Calculations on MgHf3O4 (space group Pm-3m, cubic) with HISS yield a conventional cell volume (Z = 1) of 91.10 Å³ and a volume per atom of 11.39 Å³.
With PET-OMAD-S+D3(BJ) (machine-learned potential), we obtain for ordered LiIn0.5Al0.5Se2 (space group I-4, tetragonal) a conventional cell volume (16 atoms) of 371.9 Å³.
Calculations on NbV3O6 (space group P21, monoclinic) with r²SCAN+U yield a unit cell volume of 215.8 Å³, a number of atoms in the cell of 20 and a volume per atom of 10.79 Å³.
Calculations on Nb2OF5 (space group I4/mmm) with DFT (r2SCAN) yield a unit cell volume (Z = 2) of 270.7 Å³.
Calculations on ordered ZrFe4Si1.5Ge0.5 (space group Amm2, orthorhombic) with DFT (r2SCAN) (remark: doubtful) yield a unit cell volume of 380.1 Å³ and a number of atoms in the cell of 28.
Calculations on LaNi2Sn2 (space group I4/mmm, tetragonal) with DFT (r2SCAN) yield a unit-cell volume (Z = 2) of 208.2 Å³.
With PET-OMAD-S (machine-learned potential), we obtain for MgCdAl3InS8 (space group R3m, rhombohedral) a cell volume (hexagonal axes) of 831.8 Å³, a number of formula units Z of 3 and a volume per atom of 19.80 Å³.
Calculations on BaBi2Sc2O7 (space group R32, rhombohedral) with DFT (PBEsol) yield a cell volume V (hexagonal axes, 36 atoms) of 719.2 Å³.